* BiCuPd<sub>2</sub> (Fm-3m, No. 225): DFT-r2SCAN shear modulus 13.6 GPa, Young's modulus 39.5 GPa, Poisson's ratio 0.45, ρ<sub>calc</sub> 11.9 g cm⁻³, hydrostatic bulk modulus 129 GPa, universal anisotropy factor A<sub>U</sub> 8.7
* trigonal InAl2BiSb2 (P3m1): r2SCAN+rVV10 shear modulus 27 GPa, Young's modulus 68 GPa
* IrPdBaO<sub>6</sub> (P312, No. 149): DFT-r2SCAN shear modulus 35.6 GPa, Young's modulus 95.1 GPa, Poisson's ratio 0.34, ρ<sub>calc</sub> 6.47 g cm⁻³, hydrostatic bulk modulus 93.5 GPa, universal anisotropy factor A<sub>U</sub> 0.78
* HfCu<sub>4</sub>S<sub>4</sub> (I-42m, No. 121): DFT-r2SCAN shear modulus 36.4 GPa, Young's modulus 94.7 GPa, Poisson's ratio 0.30, ρ<sub>calc</sub> 5.69 g cm⁻³, hydrostatic bulk modulus 80.0 GPa, universal anisotropy factor A<sub>U</sub> 0.20
* Ba2CeTi3H3O6 (P63/mmc): DFT-r2SCAN shear modulus 63 GPa, Young's modulus 160 GPa
* AgMnHf<sub>2</sub> (P4/mmm, No. 123): DFT-r2SCAN shear modulus 49.0 GPa, Young's modulus 132 GPa, Poisson's ratio 0.34, ρ<sub>calc</sub> 12.2 g cm⁻³, hydrostatic bulk modulus 137 GPa, universal anisotropy factor A<sub>U</sub> 1.0
* GaInRh<sub>2</sub> (P4/mmm, No. 123): DFT-r2SCAN shear modulus 74.8 GPa, Young's modulus 198 GPa, Poisson's ratio 0.32, ρ<sub>calc</sub> 10.8 g cm⁻³, hydrostatic bulk modulus 188 GPa, universal anisotropy factor A<sub>U</sub> 0.42
* AlNiBi<sub>2</sub>O<sub>6</sub> (R3, No. 146): r2SCAN+U shear modulus 69.1 GPa, Young's modulus 176 GPa, Poisson's ratio 0.28, ρ<sub>calc</sub> 8.47 g cm⁻³, hydrostatic bulk modulus 126 GPa, universal anisotropy factor A<sub>U</sub> 0.21
* La<sub>6</sub>Se<sub>5</sub> (C2/m, No. 12): r2SCAN+rVV10 shear modulus 31.0 GPa, Young's modulus 80.0 GPa, Poisson's ratio 0.29, ρ<sub>calc</sub> 6.14 g cm⁻³, hydrostatic bulk modulus 64.0 GPa, universal anisotropy factor A<sub>U</sub> 1.8
* C14 zirconium dialuminide: DFT-r2SCAN shear modulus 99 GPa, Young's modulus 234 GPa
* Rh<sub>6</sub>RuFe (P4/mmm, No. 123): DFT-r2SCAN shear modulus 155 GPa, Young's modulus 390 GPa, Poisson's ratio 0.26, ρ<sub>calc</sub> 11.8 g cm⁻³, hydrostatic bulk modulus 268 GPa, universal anisotropy factor A<sub>U</sub> 0.30
* BaSrCo2O6 (P-6m2): DFT-r2SCAN shear modulus 23 GPa, Young's modulus 65 GPa
* ScMg3Zn8 (R3m): DFT-r2SCAN shear modulus 48.8 GPa, Young's modulus 121 GPa, Poisson's ratio 0.24, ρ<sub>calc</sub> 5.48 g cm⁻³, hydrostatic bulk modulus 78.7 GPa, universal anisotropy factor A<sub>U</sub> 0.29
* K2PdCl4 (P4/mmm): r2SCAN+rVV10 shear modulus 10.3 GPa, Young's modulus 25.7 GPa, Poisson's ratio 0.25, ρ<sub>calc</sub> 2.76 g cm⁻³, hydrostatic bulk modulus 17.1 GPa, universal anisotropy factor A<sub>U</sub> 0.23 [experimental value: density 2.67 g/cm³ (298 K)]
* IrNb<sub>5</sub> (Cmmm, No. 65): DFT-r2SCAN shear modulus 83 GPa, Young's modulus 221 GPa
* Ru<sub>3</sub>W (I4/mmm, No. 139): DFT-r2SCAN shear modulus 182 GPa, Young's modulus 461 GPa, Poisson's ratio 0.27, ρ<sub>calc</sub> 14.3 g cm⁻³, hydrostatic bulk modulus 332 GPa, universal anisotropy factor A<sub>U</sub> 0.60
* GaZn<sub>3</sub>AgS<sub>5</sub> (P1, No. 1): DFT-r2SCAN shear modulus 29.4 GPa, Young's modulus 77.8 GPa, Poisson's ratio 0.32, ρ<sub>calc</sub> 4.36 g cm⁻³, hydrostatic bulk modulus 73.8 GPa, universal anisotropy factor A<sub>U</sub> 0.23
* In<sub>3</sub>Ca<sub>4</sub>Ge (P4/mmm, No. 123): DFT-r2SCAN shear modulus 19.4 GPa, Young's modulus 50.0 GPa, Poisson's ratio 0.29, ρ<sub>calc</sub> 4.42 g cm⁻³, hydrostatic bulk modulus 39.8 GPa, universal anisotropy factor A<sub>U</sub> 4.6
* SnCuBi<sub>2</sub>Se<sub>5</sub> (Cmc2<sub>1</sub>, No. 36): r2SCAN+rVV10 shear modulus 18.3 GPa, Young's modulus 47.1 GPa, Poisson's ratio 0.29, ρ<sub>calc</sub> 7.13 g cm⁻³, hydrostatic bulk modulus 35.5 GPa, universal anisotropy factor A<sub>U</sub> 0.20
* AgIrBa<sub>6</sub> (P-31c, No. 163): DFT-r2SCAN shear modulus 6.0 GPa, Young's modulus 15.4 GPa, Poisson's ratio 0.28, ρ<sub>calc</sub> 4.50 g cm⁻³, hydrostatic bulk modulus 11.7 GPa, universal anisotropy factor A<sub>U</sub> 1.2
* Ir<sub>2</sub>Ni<sub>4</sub>Ca (I4/mmm, No. 139): DFT-r2SCAN shear modulus 83.8 GPa, Young's modulus 218 GPa, Poisson's ratio 0.30, ρ<sub>calc</sub> 11.4 g cm⁻³, hydrostatic bulk modulus 183 GPa, universal anisotropy factor A<sub>U</sub> 0.32
* AlMnAg<sub>2</sub>Se<sub>4</sub> (I-4, No. 82): r2SCAN+rVV10 shear modulus 9.6 GPa, Young's modulus 27.4 GPa, Poisson's ratio 0.42, ρ<sub>calc</sub> 5.19 g cm⁻³, hydrostatic bulk modulus 58.5 GPa, universal anisotropy factor A<sub>U</sub> 1.1
* Rh5Zn4In (P4/mmm): DFT-r2SCAN shear modulus 83.9 GPa, Young's modulus 220 GPa, Poisson's ratio 0.31, ρ<sub>calc</sub> 10.6 g cm⁻³, hydrostatic bulk modulus 191 GPa, universal anisotropy factor A<sub>U</sub> 0.46
* Pt6GaAl (P4/mmm): DFT-r2SCAN shear modulus 91.6 GPa, Young's modulus 244 GPa, Poisson's ratio 0.33, ρ<sub>calc</sub> 17.8 g cm⁻³, hydrostatic bulk modulus 244 GPa, universal anisotropy factor A<sub>U</sub> 0.22